Computed values

- SrAu₂Zn₃ (space group P6/mmm): DFT (PBEsol) magnetic moment per atom 0.00 Bohr magnetons per atom
- ordered Sn₀.₅Ge₀.₅Se (space group P2₁/m): r²SCAN+rVV10 electron occupation of the 5s subshell per tin atom 1.9, occupied Sn 5s band centre relative to EF -6.45 eV, electron occupation of the 5p subshell per tin atom 1.8, electron occupation of the 4s subshell per germanium atom 1.9, occupied Ge 4s band centre relative to EF -7.66 eV, electron occupation of the 4p subshell per germanium atom 1.9
- KMgMnBr₆ (space group P3̄1c): r2SCAN meta-GGA T_MFA 87 K, Weiss temperature 87 K, magnon bandwidth 17 meV
- La₄Bi₂O₉ (space group P1), vacant La site, 1a site at (0.05, 0.68, 0.36): r²SCAN with HSE06 band edges (remark: further charges may be stable) number of unpaired electrons (q = 0) 1, number of unpaired electrons (q = -1) 0.00, number of unpaired electrons (q = -3) 0.00
- Cu₂InAlTe₄ (space group I4̄2m), Si substituting for Al, under the most favorable growth conditions for the defect: r²SCAN+rVV10 with HSE06 band edges formation energy for EF in the middle of the band gap 0.65 eV
- ZnSiTeO₆ (space group P4₂nm): DD-r²SCANH with spin-orbit coupling calculated band-gap energy 4.39 eV
- LiFeAs₂O₇ (space group C2): r²SCAN+U electron occupation of the 2p subshell per oxygen atom 5.0, DOS-weighted average of E − E_VBM over occupied O 2p states -2.38 eV
- La₄Pd₅Pt₂ (space group P2/m): r2SCAN meta-GGA ρλ figure of merit along the worst transport axis 28.3 ×10⁻¹⁶ Ω m²